Q: What does GGA-PBEsol give for cubic Hf₃SnO₈ (P-43m, no. 215)?
A: The conventional cell volume (Z = 1) is 131.8 Å³ and the volume per atom is 10.98 Å³.

Q: What does GGA-PBEsol give for tetragonal Cs₃AuCl₂ (I4/mmm, no. 139)?
A: The unit cell volume is 504.2 Å³ and the number of formula units Z is 2.